DFT results

According to PET-OMAD-S (machine-learned potential), Sc2S3 (space group R-3c) has a unit-cell volume (hexagonal axes, 30 atoms) of 616.9 Å³ and a volume per atom of 20.56 Å³. At the r²SCAN level, Sr2PtCu3Sn4 (space group P-4m2) shows a unit cell volume (10 atoms) of 224.3 Å³. According to PBE, Nb2WVO8 (space group C2/m) (remark: not the ground state) has a unit cell volume (24 atoms) of 275.4 Å³. At the PBE level, LaAu2Ga (space group Cmcm) shows a unit cell volume of 349.4 Å³ and a number of atoms in the cell of 16. According to r²SCAN, Ga2Al2As3Sb (space group Cmm2) has a unit-cell volume (16 atoms) of 389.6 Å³. At the r²SCAN level, SrBa2Te3 (space group P-3m1) shows a unit cell volume of 251.3 Å³ and a number of formula units Z of 1. At the r²SCAN level, CaPd6Al (space group P4/mmm) shows a volume of the unit cell of 127.7 Å³ and a number of formula units Z of 1. At the LDA level, NaMnF3 (space group Pnma) shows a unit cell volume of 234.6 Å³ and a number of atoms in the cell of 20. At the r²SCAN level, Ba3Cu2Zn (space group P4/mmm) shows a conventional cell volume (Z = 1) of 188.7 Å³. At the r2SCAN+rVV10 level, Ra2PoO (space group P4/nmm) shows a unit cell volume of 285.1 Å³ and a number of formula units Z of 2. According to r2SCAN+rVV10, Cs2La4Te5 (space group P-3m1) has a volume of the unit cell (11 atoms) of 463.4 Å³. At the PBE level, In3Ga5Sb8 (space group Pm) shows a unit cell volume of 519.0 Å³ and a number of formula units Z of 1. According to r²SCAN, GaSc2BP4 (space group Pm) has a unit-cell volume (8 atoms) of 138.9 Å³ and a volume per atom of 17.36 Å³. At the r²SCAN level, Sr2AgAl4Si3 (space group P-4m2) shows a volume of the conventional unit cell (10 atoms) of 207.8 Å³. At the PBE level, LuOCl (space group P4/nmm) shows a volume of the conventional unit cell (6 atoms) of 115.5 Å³. According to r2SCAN+SOC, Pd2AuZn (space group Fm-3m) has a unit-cell volume (16 atoms) of 243.7 Å³. At the rev-vdW-DF2 level, In2Ga2AsSb3 (space group Pmm2) shows a unit cell volume of 253.0 Å³, a number of atoms in the cell of 8 and a volume per atom of 31.62 Å³. At the PBEsol level, TiMoN2 (space group P4/mmm) shows a unit-cell volume of 38.38 Å³ and a number of atoms in the cell of 4. According to r²SCAN, cubic ZnS has a unit cell volume of 156.6 Å³ and a number of atoms in the cell of 8. According to r2SCAN+rVV10, Ge(BF4)2 (space group C2/m) has a volume of the unit cell of 240.9 Å³ and a number of formula units Z of 2. At the PET-OMat-S (machine-learned potential) level, B2 NiAl shows a unit cell volume (Z = 1) of 24.03 Å³. According to LDA, Ca3SnTe4 (space group Pm-3m) has a unit-cell volume of 243.6 Å³ and a number of formula units Z of 1. According to PBEsol, Sc2AlInN4 (space group P2/m) has a unit cell volume (8 atoms) of 87.04 Å³. According to r2SCAN+rVV10, Tl2CuF4 (space group Cmce) has a volume of the conventional unit cell (Z = 4) of 460.6 Å³.